- Ca2MgWN4 in No. 31: DFT (r2SCAN) ΔHf -1.18 eV per atom